Computed values

formula & symmetry & case & theory & remark & result \\
\hline
rhombohedral Sr$_{3}$InCrO$_{6}$ & R-3c & - & r2SCAN+U & - & m$_{h}$* (ab plane) 17 m₀; effective hole mass along the crystallographic c axis 16 m₀ \\
Zr3GeO8 & I-42m & Zr vacancy, site 4d at 0 0.5 0.25 & r2SCAN with HSE06 band edges & - & transition level ε(+4/+3) measured from the VBM 0.65 eV; transition level ε(+4/+3) measured down from the CBM 5.08 eV; transition level ε(+3/+1) measured from the VBM 0.79 eV; transition level ε(+3/+1) measured down from the CBM 4.94 eV; transition level ε(+1/0) measured from the VBM 1.66 eV; transition level ε(+1/0) measured down from the CBM 4.06 eV \\
Fm-3m LiI(100) on I41/amd NbBO4(110) & - & - & r2SCAN+rVV10 & - & separation work 0.371 J m⁻²; shortest nearest-neighbour distance across the interface 2.00 angstrom; interfacial dipole energy -0.124 eV \\
Ga3OCl5 & P-1 & - & HSE06 & - & calculated energy band gap 4.76 eV \\
tetragonal Sr$_{2}$MnO$_{3}$F(100) & P4/nmm & 5.7 Å slab & optB88-vdW & not the ground state & work function Φ 2.32 eV \\
monoclinic MnUF$_{6}$·3H$_{2}$O & C2/c & - & r2SCAN+U & - & hole eff. mass (5° from ab-plane normal) 11 m₀ \\
ScGaO3 & R-3 & - & GW (G₀W₀@r2SCAN) & - & calculated lowest direct band-gap energy E$_{dir}$ 6.876 eV \\
orthorhombic Sc$_{6}$Cu$_{5}$Ag & Cmmm & - & r2SCAN & - & free-carrier plasma energy without interband screening 4.91 eV; minimum principal-axis bare plasma energy ħω_p,min 4.85 eV; lowest volume plasmon energy E$_{p}$ 12.62 eV; localised surface plasmon Q factor (−ε$_{1}$/ε$_{2}$) for 633 nm light 0.41; solar absorptivity of the opaque material 40 %; visible transmittance T$_{vis}$ at a film thickness of 10 nm 54 % \\